Calculated properties

crystal, symmetry, theory, result
indium, #229, PBEsol, unit cell volume (2 atoms) 50.89 Å³
YLi2, #227, MACE-MPA-0 (machine-learned potential), unit cell volume 562.8 Å³; number of formula units Z 8
CsK2PrSb2O6, P-3, r²SCAN+rVV10, unit cell volume (Z = 1) 254.2 Å³
Os3V3TiC2, #186, r2SCAN, unit cell volume 216.2 Å³; number of formula units Z 2